DFT results

Q: What does PBEsol give for B2Ta (space group I41/amd)?
A: The cell volume V (Z = 4) is 108.2 Å³ and the volume per atom is 9.018 Å³.

Task: estimate the r²SCAN+D3(BJ) result for In3PAs2 (space group I-4m2).
Answer: conventional cell volume (12 atoms) 324.5 Å³ and volume per atom 27.04 Å³

Task: estimate the LDA result for HgSO4 (space group Pmn21).
Answer: unit cell volume 146.0 Å³, number of atoms in the cell 12 and volume per atom 12.17 Å³

Q: What does PBEsol give for La3Y3Zn3AlIn2 (space group Imm2)?
A: The unit cell volume (Z = 2) is 608.8 Å³.

Q: What does PBEsol give for Cl5Fr2MoO (space group I4mm)?
A: The unit cell volume (18 atoms) is 546.9 Å³ and the volume per atom is 30.38 Å³.

Q: What does r²SCAN give for NaSbSe2 (space group R-3m)?
A: The unit cell volume (hexagonal axes, Z = 3) is 310.1 Å³.

Task: estimate the r²SCAN+rVV10 result for IPbSr (space group P4/nmm).
Answer: unit cell volume (6 atoms) 211.5 Å³ and volume per atom 35.25 Å³

Q: What does r²SCAN+rVV10 give for K2O5S2 (space group P21/m)?
A: The unit cell volume (Z = 2) is 304.4 Å³.

Q: What does PBEsol give for Pd5HgP (space group P4/mmm)?
A: The unit cell volume is 106.9 Å³, the number of formula units Z is 1 and the volume per atom is 15.27 Å³.

Q: What does MS0 give for CN4Si2 (space group Aea2)?
A: The cell volume V (28 atoms) is 367.9 Å³.

Task: estimate the WC result for Si2W (space group Fm-3m).
Answer: volume of the unit cell 200.5 Å³ and number of formula units Z 4

Task: estimate the HSE06 result for Sn4S7Te (space group R3m).
Answer: cell volume V (hexagonal axes) 895.6 Å³, number of formula units Z 3 and volume per atom 24.88 Å³

Q: What does WC give for L11 CoPt?
A: The volume of the unit cell (hexagonal axes, Z = 3) is 78.84 Å³.

Task: estimate the HSE06+D3 result for As2SSe2 (space group R-3m).
Answer: volume of the unit cell (hexagonal axes, Z = 3) 311.4 Å³

Task: estimate the rVV10 result for HfS6SnZr (space group Cm).
Answer: cell volume (18 atoms) 420.6 Å³

Q: What does HISS give for Au3Co3Mn2 (space group Pmmm) (remark: doubtful: it relaxed to a cell whose proportions differ from the given one's by over 8%)?
A: The unit cell volume is 123.7 Å³, the number of formula units Z is 1 and the volume per atom is 15.46 Å³.

Task: estimate the rev-vdW-DF2 result for r-BN.
Answer: conventional cell volume (hexagonal axes, 6 atoms) 53.02 Å³ and volume per atom 8.836 Å³

Task: estimate the r²SCAN result for CdMg3O4 (space group Cmmm).
Answer: cell volume V (16 atoms) 164.8 Å³

Q: What does PET-OMAD-S (machine-learned potential) give for NaCl-type SbSn?
A: The unit-cell volume is 225.0 Å³, the number of formula units Z is 4 and the volume per atom is 28.12 Å³.

Task: estimate the HSE06 result for AsBMgO5 (space group P3121).
Answer: unit cell volume 247.6 Å³, number of formula units Z 3 and volume per atom 10.32 Å³

Q: What does r²SCAN give for HfO8V3 (space group Pm)?
A: The unit cell volume is 197.9 Å³ and the number of atoms in the cell is 12.

Task: estimate the optB86b-vdW result for Al4CsLiSb2Te4 (space group I-4m2).
Answer: volume of the conventional unit cell 765.8 Å³ and number of formula units Z 2

Q: What does PBEsol give for Cs2RbIrO6 (space group Fm-3m)?
A: The unit-cell volume (40 atoms) is 754.0 Å³.

Task: estimate the PET-OMAD-S (machine-learned potential) result for Pt5Tl (space group Cmmm).
Answer: conventional cell volume (12 atoms) 191.3 Å³